Computed values

Crystal	Space group	Functional	Result
triclinic CeCl8CuRb2	P-1, No. 2	r²SCAN+U+rVV10	cell volume V 363.0 Å³; number of formula units Z 1
tetragonal HfInZr	P4/nmm, No. 129	HISS	cell volume V (6 atoms) 138.7 Å³